{"formula": "barium iron iodide BaFe2I8", "sg": "C2/m", "xc": "r2SCAN+U+rVV10", "magnetic moment [μB/formula unit]": 0.00}
{"formula": "strontium indium nickel oxide SrInNiO4", "sg": "Pnma", "xc": "PBE+U", "magnetic moment [μB/formula unit]": 0.00}